Computed values

Compound & Symmetry & Case & Method & Remark & Result \\
\hline
MnAuAl$_2$ & No. 123 & - & DFT-r2SCAN & - & total magnetic moment per atom 0.0 μB per atom \\
amorphous Si2N2O & - & Ir on Si's site, mean over sites & DFT-HSE06 & this method missed its lab check in oxides; a learned potential made the glass; often inside a band & E$_{vert}$(0→+1) referenced to the valence band maximum 0.03 eV; vertical defect level below E$_c$, charge state 0 to +1 4.65 eV \\
Ca$_2$RuRh$_3$Si$_4$ & No. 115 & - & DFT-PBEsol & - & average DOS within approximately ±0.4 eV of the Fermi level 0.386 states/eV per atom \\
ZrV$_2$C & No. 194 & - & PBEsol+DMFT & - & maximum long-time d-shell magnetic moment in the paramagnetic phase 0.256 μ_B; instantaneous d-shell moment (maximum over sites) 1.816 μ_B; quasiparticle mass renormalization 1.212 \\
MnCo$_2$NiGa$_4$ & No. 166 & - & r2SCAN + SOC & - & magnetocrystalline anisotropy constant -0.40 MJ/m³; magnetic anisotropy energy (MAE) -0.083 meV per magnetic atom; magnetization due to electron spin 0.66 T \\
CaBi$_2$ZrO$_6$ & No. 146 & - & DFT-r2SCAN & - & calculated bandgap energy 3.6 eV \\
HfTi$_4$VN$_6$ & No. 156 & - & PET-OMat-S (machine-learned potential) & - & wavenumber of the lowest-lying optical phonon at the Brillouin zone centre (negative if imaginary) 89.47 1/cm \\
Li$_3$Y$_3$TiTe$_8$ & No. 166 & - & r2SCAN+rVV10 & - & calculated direct gap E$_g$^dir 0.49 eV; calculated energy gap including spin-orbit interaction 0.20 eV \\
Cs$_2$KAmCl$_6$ & No. 225 & - & r2SCAN+rVV10 & - & modulus of the Am atomic spin moment with SO coupling 5.51 μ_B; total spin magnetic moment with spin-orbit coupling 5.83 μB per formula unit \\
Rb2PaTaO6 & Imma & - & DFT-r2SCAN & - & volume 17 Å³/atom \\
K$_2$Cd$_2$F$_7$ & No. 65 & - & DFT-r2SCAN & - & spontaneous magnetization 0.066 T; spin polarization ratio at the Fermi level -100 % \\
YMoF$_6$ & No. 148 & - & r2SCAN+U & - & electric field gradient V$_{zz}$ at Y -0.39 ×10²¹ V/m²; asymmetry parameter of the electric field gradient at Y 0.00; electric field gradient V$_{zz}$ at Mo -0.171 ×10²¹ V/m²; asymmetry parameter of the electric field gradient at Mo 0.00; magnitude of the Mo quadrupole coupling constant 0.091 MHz; highest zero-field quadrupole resonance frequency of the Mo nuclei 0.027 MHz \\
NaOs$_2$F$_{11}$ & No. 140 & - & DFT-r2SCAN & - & SOC-corrected cohesive energy 4.03 eV atom⁻¹ \\
LaScO$_2$S & No. 99 & conduction electrons & r2SCAN + SOC & - & thermopower S with 1e+18 carriers/cm³ at room temperature -548 uV/K; thermopower S with 1e+19 carriers/cm³ at room temperature -351 uV/K; thermopower S with 1e+20 carriers/cm³ at room temperature -168 uV/K; thermopower S with 1e+21 carriers/cm³ at room temperature -72 uV/K \\
Pd$_3$Sn (111) [Pm$\bar{3}$m]/InBi (102) [P4/nmm] stack & - & - & r2SCAN+rVV10 & - & work of interfacial separation 1.63 J/m²; minimum distance across the interface d$_{min}$ 2.69 Å; contact potential difference Φ(Pd$_3$Sn) − Φ(InBi) 0.569 eV \\
S in place of Si at the interface of Al(001) on Si(001) & - & 1.69×10¹⁴ per cm² & DFT-HSE06 & a lone dopant may differ; an idealized interface; the same calculation in r2SCAN failed its lab check & Δφ$_{Bn}$, doped minus clean interface -0.48 eV \\